DFT results

Within DFT (r2SCAN), O₆Sn₂Ti (P4₂/mnm, no. 136) is found to have a mean phonon frequency (Ti) of 294 cm-1, a mean phonon frequency (Sn) of 209 cm-1 and a mean phonon frequency (O) of 457 cm-1.

A two-dimensional crystal of indium(III) chloride was studied in GLLB-SC (remark: doubtful), where its hole mass (harmonic mean over directions) equals 1.639 m_e.